First-principles data

We ran r²SCAN+rVV10 on NH4InCl4 (space group I4_1/a) and found that its energy spacing of the two uppermost valence bands is 0.00 eV.
We ran r²SCAN with HSE06 band edges on the point defect Vac_O in Pb2SmAl3O8 (space group Pn-3m) (8e (0.14, 0.14, 0.14)) (remark: The perfect crystal gains by a distortion that a defect or a carrier set off in another calculation, so it is probably unstable at 0 K, and these numbers are for the undistorted form) and found that its FWHM at 300 K of the luminescence from electron capture by a centre of charge +2 is 0.59 eV.
We ran r2SCAN on the neutral point defect Vac_Ga (site 1 of 2) in MnGa2O4 (space group I-4) (35-atom host supercell) and found that its average outward relaxation of the first-neighbor shell around the defect is 0.418 Å and its largest atomic shift in the host crystal is 0.487 Å.
When Rb2BaNpS4 (space group P2/m) is calculated with r²SCAN+rVV10, the Nv at 300 K is 3.8e+19 cm^-3, the valence-band separation Ev1 − Ev2 within the VBM spin channel is 0.17 eV and the splitting between the highest spin-up and highest spin-down valence states is 0.61 eV.
We ran r²SCAN+U on CaCo(AsO4)(OH) (space group P212121) and found that its per-atom electron population of the occupied Co(3d) states is 7.2, its normalized first moment of the occupied Co 3d projected density of states about the VBM is -2.46 eV, its per-atom electron population of the occupied H(1s) states is 0.3, its normalized first moment of the occupied H 1s projected density of states about the VBM is -6.98 eV, its per-atom electron population of the occupied As(4s) states is 0.5 and its normalized first moment of the occupied As 4s projected density of states about the VBM is -9.53 eV.
We ran r2SCAN on CaAgIrF6 (space group P-31c) and found that its hull distance is 74 meV/atom, its E_coh is 4.25 eV per atom, its density is 5.55 g/cm3 and its DFT+SOC formation energy is -2.330 eV per atom.
When Sm2Ta2O7Cl2 (space group C2/m) is calculated with r2SCAN, the average phonon frequency of the Sm atoms is 134 cm⁻¹, the average phonon frequency of the Ta atoms is 188 cm⁻¹, the average phonon frequency of the O atoms is 440 cm⁻¹ and the average phonon frequency of the Cl atoms is 195 cm⁻¹.
We ran r2SCAN on Au7GaSn2Sb2 (space group I4/mmm) and found that its imaginary part of the dielectric constant due to interband transitions at 3 eV is 9.5 and its imaginary part of the dielectric constant due to interband transitions at 5 eV is 4.4.
When K2PbIn2O6 (space group Cmcm) is calculated with r2SCAN, the cell volume per atom is 16.1 Å^3/atom.
When Ti4Hf2Ir4Co2AlGa3 (space group Fmm2) is calculated with PBEsol, the cell volume per atom is 14.6 Å^3/atom.
We ran r²SCAN + spin-orbit coupling on Cs4AgBr3 (space group Cmmm) and found that its valence-band spin-splitting energy is 0.00 meV, its k-linear spin-splitting coefficient of the valence band is 0.00 eV Å, its conduction-band spin splitting is 0.00 meV and its CB spin-splitting coefficient α is 0.00 eV Å.
When BaAgI3 (space group C2/m) is calculated with r²SCAN+rVV10, the principal component of the electric field gradient at the silver site is 4.28 ×10²¹ V/m², the Ag-site field-gradient asymmetry parameter is 0.90, the principal component of the electric field gradient at the barium site is -4.99 ×10²¹ V/m², the Ba-site field-gradient asymmetry parameter is 0.43, the magnitude of e²qQ/h at the Ba site is 28.5 MHz and the highest Ba NQR frequency is 14.7 MHz.
When Mg2SnGeN4 (space group Pmn21) is calculated with r2SCAN, the shear modulus is 77.7 GPa, the Young's modulus E is 198 GPa, the lateral contraction ratio ν is 0.28, the density is 4.82 g/cm3, the bulk modulus −V(∂P/∂V) is 148 GPa and the universal anisotropic index is 0.13.
We ran HSE06 on the point defect Mg_Hf in m-HfO2 and found that its magnetic moment (q = 0) is 0 Bohr magnetons and its magnetic moment (q = -2) is 0 Bohr magnetons.
When C23H14O3 (space group P-1) is calculated with r²SCAN+rVV10, the theoretical min. direct gap is 2.26 eV.
In experiments on BaMn4O8 (hollandite), the density is 4.9 g/cm³. When BaMn4O8 (space group I4/m) is calculated with r2SCAN, the density is 5.68 g/cm3, the formation energy with respect to competing phases is 61 meV/atom, the E_coh is 5.13 eV per atom and the density of states at the Fermi level is 0.20 per eV per atom.